CuGaTe4Zn2 (space group I-42m) | HSE06 hybrid DFT | minimum direct CB1–CB2 splitting near the CBM (HSE06, up to 5 eV): 0.60 eV